We ran r²SCAN+rVV10 on Cs2InBi2 (space group C2/m) and found that its states at the Fermi level per eV per atom of its element (In 5s) is 0.085, its states at the Fermi level per eV per atom of its element (In 5p) is 0.17, its states at the Fermi level per eV per atom of its element (Bi 6s) is 0.015 and its states at the Fermi level per eV per atom of its element (Bi 6p) is 0.54.

We ran DFT (r2SCAN) on Zn deposited on 6H-SiC(000-1) and found that its interface energy is 1.62 J/m².

We ran DFT (r2SCAN) on L21 LaCu2In and found that its states at the Fermi level per eV per atom of its element (La 5d) is 0.57, its states at the Fermi level per eV per atom of its element (La 4f) is 0.053, its states at the Fermi level per eV per atom of its element (Cu 3d) is 0.085, its states at the Fermi level per eV per atom of its element (In 5s) is 0.010 and its states at the Fermi level per eV per atom of its element (In 5p) is 0.47.

When ZnAs6 (space group Cm, #8) is calculated with hybrid DFT (HSE06), the calculated band gap is 0.4 eV.